Formula	Space group	Method	Result
AlCuNbNi	P63mc	DFT-PBEsol	unit cell volume (Z = 2) 109.0 Å³
Li4Mo3O8	C2	r2SCAN+U	unit cell volume (Z = 2) 324.0 Å³
NbNiZn	P63/mmc	DFT-r2SCAN	unit cell volume (6 atoms) 82.14 Å³
MoSeTe	P63mc	rev-vdW-DF2	unit cell volume (6 atoms) 136.6 Å³
CoCuAl2	Fm-3m	DFT-PBEsol	unit cell volume (16 atoms) 192.5 Å³
Ta6Te3S	Amm2	rev-vdW-DF2	unit cell volume 433.1 Å³; number of atoms in the cell 20
CSe2V2	R-3m	rVV10	unit cell volume (hexagonal axes, Z = 3) 233.9 Å³
Cu2InBSe4	I-4	DFT-r2SCAN	unit cell volume (Z = 2) 329.0 Å³